Calculated properties

Sc2TeS [P63/mmc]; DFT-r2SCAN; unit cell volume 168.3 Å³; number of atoms in the cell 8; volume per atom 21.04 Å³
AlAsRb [C2/m]; DFT-PBEsol; cell volume (Z = 4) 325.3 Å³